When mobile holes (h⁺) in BaSi6ON8 (space group Imm2) is calculated with HSE06+SOC, the Seebeck coefficient at 600 K (doping 1e+18 per cm³) is 792 μV/K, the Seebeck coefficient at 600 K (doping 1e+19 per cm³) is 594 μV/K, the Seebeck coefficient at 600 K (doping 1e+20 per cm³) is 396 μV/K and the Seebeck coefficient at 600 K (doping 1e+21 per cm³) is 204 μV/K.
We ran HSE06+SOC on electrons in CaCO3-IIIb (space group P-1) and found that its Seebeck coefficient at 600 K (doping 1e+18 per cm³) is -735 μV/K, its Seebeck coefficient at 600 K (doping 1e+19 per cm³) is -537 μV/K, its Seebeck coefficient at 600 K (doping 1e+20 per cm³) is -339 μV/K and its Seebeck coefficient at 600 K (doping 1e+21 per cm³) is -150 μV/K.
We ran HSE06+SOC on electron carriers in Cu2ZnTiS4 (space group I-42m) and found that its Seebeck coefficient at 600 K (doping 1e+18 per cm³) is -658 μV/K, its Seebeck coefficient at 600 K (doping 1e+19 per cm³) is -460 μV/K, its Seebeck coefficient at 600 K (doping 1e+20 per cm³) is -268 μV/K and its Seebeck coefficient at 600 K (doping 1e+21 per cm³) is -104 μV/K.
We ran r²SCAN+SOC on electrons in Sb8Se3S9 (space group P-1) and found that its Seebeck coefficient at 600 K (doping 1e+18 per cm³) is -598 μV/K, its Seebeck coefficient at 600 K (doping 1e+19 per cm³) is -400 μV/K, its Seebeck coefficient at 600 K (doping 1e+20 per cm³) is -205 μV/K and its Seebeck coefficient at 600 K (doping 1e+21 per cm³) is -37 μV/K.
We ran HSE06+SOC on electron carriers in β′-MoO3 and found that its Seebeck coefficient at 600 K (doping 1e+18 per cm³) is -646 μV/K, its Seebeck coefficient at 600 K (doping 1e+19 per cm³) is -448 μV/K, its Seebeck coefficient at 600 K (doping 1e+20 per cm³) is -253 μV/K and its Seebeck coefficient at 600 K (doping 1e+21 per cm³) is -80 μV/K.
When electron carriers in Sr2Mg2P3 (space group C2/m) is calculated with r²SCAN+SOC (remark: The undoped crystal's own electrons and holes change the coefficient by 10 μV/K or more up to 10¹⁹ per cm³ at 900 K, and the second set's often at heavier doping and lower temperature too. Those values hang on the gap, and on giving electrons and holes the same relaxation time. r2SCAN usually makes a gap too narrow. HSE06 gives these bands a gap of 1.10 eV), the Seebeck coefficient at 600 K (doping 1e+18 per cm³) is -575 μV/K, the Seebeck coefficient at 600 K (doping 1e+19 per cm³) is -383 μV/K, the Seebeck coefficient at 600 K (doping 1e+20 per cm³) is -194 μV/K and the Seebeck coefficient at 600 K (doping 1e+21 per cm³) is -33 μV/K.
When holes in SiSeS (space group P21/c) is calculated with r²SCAN+SOC, the Seebeck coefficient at 600 K (doping 1e+18 per cm³) is 803 μV/K, the Seebeck coefficient at 600 K (doping 1e+19 per cm³) is 604 μV/K, the Seebeck coefficient at 600 K (doping 1e+20 per cm³) is 406 μV/K and the Seebeck coefficient at 600 K (doping 1e+21 per cm³) is 207 μV/K.
We ran HSE06+SOC on mobile holes (h⁺) in Zn2GeF6 (space group P-31m) and found that its Seebeck coefficient at 600 K (doping 1e+18 per cm³) is 662 μV/K, its Seebeck coefficient at 600 K (doping 1e+19 per cm³) is 464 μV/K, its Seebeck coefficient at 600 K (doping 1e+20 per cm³) is 271 μV/K and its Seebeck coefficient at 600 K (doping 1e+21 per cm³) is 113 μV/K.